Computed values

- NaVS2 [R3m]: r²SCAN unit cell volume (hexagonal axes) 218.6 Å³, number of formula units Z 3
- NaGeO6I [P312]: sX-LDA unit-cell volume (Z = 1) 103.7 Å³, volume per atom 11.52 Å³